BaVO₆As (space group P2₁/c), n-type carriers / HSE06 + spin-orbit coupling (remark: The electrons are so heavy that they may hop rather than move in bands, which the calculation assumes) / thermopower at 300 K for a doping level of 1e+18 cm⁻³ -745 uV/K / thermopower at 300 K for a doping level of 1e+19 cm⁻³ -546 uV/K / thermopower at 300 K for a doping level of 1e+20 cm⁻³ -348 uV/K / thermopower at 300 K for a doping level of 1e+21 cm⁻³ -145 uV/K
YKSiS₄ (space group P2₁), n-type carriers / r2SCAN + spin-orbit coupling / thermopower at 300 K for a doping level of 1e+18 cm⁻³ -586 uV/K / thermopower at 300 K for a doping level of 1e+19 cm⁻³ -388 uV/K / thermopower at 300 K for a doping level of 1e+20 cm⁻³ -193 uV/K / thermopower at 300 K for a doping level of 1e+21 cm⁻³ -31 uV/K
orthorhombic W₃Y₂O₁₂, n-type carriers / r2SCAN + spin-orbit coupling / thermopower at 300 K for a doping level of 1e+18 cm⁻³ -605 uV/K / thermopower at 300 K for a doping level of 1e+19 cm⁻³ -407 uV/K / thermopower at 300 K for a doping level of 1e+20 cm⁻³ -210 uV/K
ScPSe₂S₂ (space group P-1), n-type carriers / HSE06 + spin-orbit coupling / thermopower at 300 K for a doping level of 1e+18 cm⁻³ -541 uV/K / thermopower at 300 K for a doping level of 1e+19 cm⁻³ -344 uV/K / thermopower at 300 K for a doping level of 1e+20 cm⁻³ -155 uV/K / thermopower at 300 K for a doping level of 1e+21 cm⁻³ -28 uV/K
NbBiBa₂O₆ (space group R-3), n-type carriers / HSE06 + spin-orbit coupling / thermopower at 300 K for a doping level of 1e+18 cm⁻³ -503 uV/K / thermopower at 300 K for a doping level of 1e+19 cm⁻³ -307 uV/K / thermopower at 300 K for a doping level of 1e+20 cm⁻³ -134 uV/K / thermopower at 300 K for a doping level of 1e+21 cm⁻³ -45 uV/K
AlSiSe3 (space group P-31m), holes / HSE06 + spin-orbit coupling / thermopower at 300 K for a doping level of 1e+18 cm⁻³ 673 uV/K / thermopower at 300 K for a doping level of 1e+19 cm⁻³ 475 uV/K / thermopower at 300 K for a doping level of 1e+20 cm⁻³ 277 uV/K / thermopower at 300 K for a doping level of 1e+21 cm⁻³ 86 uV/K
SnZnP₂ (space group P-4m2), p-type carriers / r2SCAN + spin-orbit coupling (remark: The undoped crystal's own electrons and holes change the coefficient by 10 μV/K or more up to 10¹⁸ per cm³ at 900 K, and the second set's often at heavier doping and lower temperature too. Those values hang on the gap, and on giving electrons and holes the same relaxation time. r2SCAN usually makes a gap too narrow. HSE06 gives these bands a gap of 1.27 eV) / thermopower at 300 K for a doping level of 1e+18 cm⁻³ 490 uV/K / thermopower at 300 K for a doping level of 1e+19 cm⁻³ 299 uV/K / thermopower at 300 K for a doping level of 1e+20 cm⁻³ 142 uV/K / thermopower at 300 K for a doping level of 1e+21 cm⁻³ 43 uV/K
Ca2ZnSbN (space group P4/mmm), electrons / r2SCAN + spin-orbit coupling (remark: The undoped crystal's own electrons and holes change the coefficient by 10 μV/K or more up to 10²⁰ per cm³ at 300 K, up to 10²⁰ at 600 K and up to 10²¹ at 900 K, and the second set's often at heavier doping and lower temperature too. Those values, of which some even have their sign reversed, hang on the overlap, and on giving electrons and holes the same relaxation time. r2SCAN can close a real gap. HSE06 gives these bands no gap) / thermopower at 300 K for a doping level of 1e+18 cm⁻³ 15 uV/K / thermopower at 300 K for a doping level of 1e+19 cm⁻³ 15 uV/K / thermopower at 300 K for a doping level of 1e+20 cm⁻³ 14 uV/K / thermopower at 300 K for a doping level of 1e+21 cm⁻³ -24 uV/K
Rb₂OHBr (space group P2₁/m), p-type carriers / r2SCAN + spin-orbit coupling (remark: The holes are so heavy that they may hop rather than move in bands, which the calculation assumes) / thermopower at 300 K for a doping level of 1e+18 cm⁻³ 853 uV/K / thermopower at 300 K for a doping level of 1e+19 cm⁻³ 654 uV/K / thermopower at 300 K for a doping level of 1e+20 cm⁻³ 456 uV/K / thermopower at 300 K for a doping level of 1e+21 cm⁻³ 257 uV/K
Ba2CaGa2P4 (space group C2/m), electrons / HSE06 + spin-orbit coupling / thermopower at 300 K for a doping level of 1e+18 cm⁻³ -416 uV/K / thermopower at 300 K for a doping level of 1e+19 cm⁻³ -227 uV/K / thermopower at 300 K for a doping level of 1e+20 cm⁻³ -100 uV/K / thermopower at 300 K for a doping level of 1e+21 cm⁻³ -13 uV/K
AlLa₃S₆ (space group Cmc2₁), n-type carriers / r2SCAN + spin-orbit coupling / thermopower at 300 K for a doping level of 1e+18 cm⁻³ -552 uV/K / thermopower at 300 K for a doping level of 1e+19 cm⁻³ -355 uV/K / thermopower at 300 K for a doping level of 1e+20 cm⁻³ -167 uV/K / thermopower at 300 K for a doping level of 1e+21 cm⁻³ -43 uV/K
SnGe₂O₆ (space group C2/c), p-type carriers / HSE06 + spin-orbit coupling / thermopower at 300 K for a doping level of 1e+18 cm⁻³ 687 uV/K / thermopower at 300 K for a doping level of 1e+19 cm⁻³ 489 uV/K / thermopower at 300 K for a doping level of 1e+20 cm⁻³ 296 uV/K / thermopower at 300 K for a doping level of 1e+21 cm⁻³ 129 uV/K
ordered Ba₂SiTe₂.₅Se₁.₅ (space group P1), p-type carriers / HSE06 + spin-orbit coupling / thermopower at 300 K for a doping level of 1e+18 cm⁻³ 437 uV/K / thermopower at 300 K for a doping level of 1e+19 cm⁻³ 246 uV/K / thermopower at 300 K for a doping level of 1e+20 cm⁻³ 101 uV/K / thermopower at 300 K for a doping level of 1e+21 cm⁻³ 20 uV/K
NH₄BPO₄F (space group P2₁3), n-type carriers / HSE06 + spin-orbit coupling / thermopower at 300 K for a doping level of 1e+18 cm⁻³ -420 uV/K / thermopower at 300 K for a doping level of 1e+19 cm⁻³ -227 uV/K / thermopower at 300 K for a doping level of 1e+20 cm⁻³ -74 uV/K
orthorhombic perovskite ScNdO₃, p-type carriers / r2SCAN + spin-orbit coupling / thermopower at 300 K for a doping level of 1e+18 cm⁻³ 695 uV/K / thermopower at 300 K for a doping level of 1e+19 cm⁻³ 497 uV/K / thermopower at 300 K for a doping level of 1e+20 cm⁻³ 306 uV/K / thermopower at 300 K for a doping level of 1e+21 cm⁻³ 143 uV/K
Al₅C₃N (space group P6₃/mmc), p-type carriers / r2SCAN + spin-orbit coupling / thermopower at 300 K for a doping level of 1e+18 cm⁻³ 642 uV/K / thermopower at 300 K for a doping level of 1e+19 cm⁻³ 444 uV/K / thermopower at 300 K for a doping level of 1e+20 cm⁻³ 250 uV/K / thermopower at 300 K for a doping level of 1e+21 cm⁻³ 91 uV/K
ordered CdTe₀.₂₅Se₀.₇₅ (space group P-43m), n-type carriers / HSE06 + spin-orbit coupling / thermopower at 300 K for a doping level of 1e+18 cm⁻³ -213 uV/K / thermopower at 300 K for a doping level of 1e+19 cm⁻³ -71 uV/K
In₂O₅As (space group P-1), p-type carriers / HSE06 + spin-orbit coupling / thermopower at 300 K for a doping level of 1e+18 cm⁻³ 682 uV/K / thermopower at 300 K for a doping level of 1e+19 cm⁻³ 483 uV/K / thermopower at 300 K for a doping level of 1e+20 cm⁻³ 287 uV/K / thermopower at 300 K for a doping level of 1e+21 cm⁻³ 107 uV/K
beta-GaS, p-type carriers / r2SCAN + spin-orbit coupling / thermopower at 300 K for a doping level of 1e+18 cm⁻³ 499 uV/K / thermopower at 300 K for a doping level of 1e+19 cm⁻³ 303 uV/K / thermopower at 300 K for a doping level of 1e+20 cm⁻³ 124 uV/K
YAsTe (space group Pnma), p-type carriers / r2SCAN + spin-orbit coupling (remark: The undoped crystal's own electrons and holes change the coefficient by 10 μV/K or more up to 10²¹ per cm³ at 300 K, up to 10²¹ at 600 K and up to 10²¹ at 900 K, and the second set's often at heavier doping and lower temperature too. Those values, of which some even have their sign reversed, hang on the overlap, and on giving electrons and holes the same relaxation time. r2SCAN can close a real gap. HSE06 gives these bands no gap) / thermopower at 300 K for a doping level of 1e+18 cm⁻³ -5 uV/K
HgAs₂ (space group P-3m1), p-type carriers / HSE06 + spin-orbit coupling / thermopower at 300 K for a doping level of 1e+18 cm⁻³ 439 uV/K / thermopower at 300 K for a doping level of 1e+19 cm⁻³ 257 uV/K / thermopower at 300 K for a doping level of 1e+20 cm⁻³ 94 uV/K / thermopower at 300 K for a doping level of 1e+21 cm⁻³ 18 uV/K
ReO3-type WO₃, n-type carriers / r2SCAN + spin-orbit coupling (remark: The undoped crystal's own electrons and holes change the coefficient by 10 μV/K or more up to 10¹⁹ per cm³ at 900 K, and the second set's often at heavier doping and lower temperature too. Those values hang on the gap, and on giving electrons and holes the same relaxation time. r2SCAN usually makes a gap too narrow. HSE06 gives these bands a gap of 1.51 eV) / thermopower at 300 K for a doping level of 1e+18 cm⁻³ -414 uV/K / thermopower at 300 K for a doping level of 1e+19 cm⁻³ -227 uV/K / thermopower at 300 K for a doping level of 1e+20 cm⁻³ -112 uV/K / thermopower at 300 K for a doping level of 1e+21 cm⁻³ -43 uV/K
V₄SnO₁₂ (space group C2), n-type carriers / HSE06 + spin-orbit coupling (remark: The electrons are so heavy that they may hop rather than move in bands, which the calculation assumes) / thermopower at 300 K for a doping level of 1e+18 cm⁻³ -731 uV/K / thermopower at 300 K for a doping level of 1e+19 cm⁻³ -533 uV/K / thermopower at 300 K for a doping level of 1e+20 cm⁻³ -335 uV/K / thermopower at 300 K for a doping level of 1e+21 cm⁻³ -136 uV/K
La3Si6N11 (space group P4bm), electrons / r2SCAN + spin-orbit coupling / thermopower at 300 K for a doping level of 1e+18 cm⁻³ -703 uV/K / thermopower at 300 K for a doping level of 1e+19 cm⁻³ -505 uV/K / thermopower at 300 K for a doping level of 1e+20 cm⁻³ -310 uV/K / thermopower at 300 K for a doping level of 1e+21 cm⁻³ -128 uV/K